First-principles data

When scandium titanium oxide (Sc2Ti2O7) (space group C2/m) (temp. 600 K) is calculated with r2SCAN, the lattice thermal conductivity κ_L of an individual 100 nm crystallite along the a axis is 3.5 W/m-K, the phonon thermal conductivity in the b direction inside one 100 nm grain is 2.8 W/m-K and the intragranular κ_lat along the c axis (grain size 100 nm) is 2.8 W/m-K.